DFT results

AgInLi2 (F-43m) was studied in DFT-r2SCAN, where its unit-cell volume equals 281.5 Å³ and its number of atoms in the cell equals 16.
Eu2O5Ti2 (P4/mmm) was studied in DFT-PBEsol, where its unit-cell volume equals 111.4 Å³ and its number of atoms in the cell equals 9.
Ta3SeS8 (P21/m) was studied in r2SCAN+D3, where its unit-cell volume (Z = 2) equals 439.7 Å³.
Ge4Mo2Si2W (C2/m) was studied in SevenNet-l3i5 (machine-learned potential), where its unit-cell volume (Z = 2) equals 267.8 Å³.
I2InLi (I4/mcm) was studied in r2SCAN+rVV10, where its unit-cell volume equals 515.8 Å³ and its number of formula units Z equals 4.
Within PET-MAD-S 1.6 (machine-learned potential), Cd3HgS4 (R3m) is found to have a unit-cell volume (hexagonal axes) of 613.6 Å³ and a number of atoms in the cell of 24.
AgHf (P4/nmm) was studied in DFT-r2SCAN, where its unit-cell volume (4 atoms) equals 77.27 Å³.
Within DFT-r2SCAN, Ba2GaO3ScSn (P4/nmm) is found to have a unit-cell volume of 318.4 Å³, a number of formula units Z of 2 and a volume per atom of 19.90 Å³.